{"formula": "LaYRu4P4", "sg": "P4/mmm", "xc": "r²SCAN", "modulus of rigidity [GPa]": 84.1, "Young's modulus E [GPa]": 211, "ν": 0.25, "mass per unit volume [g/cc]": 7.52, "K [GPa]": 130, "AU": 0.95}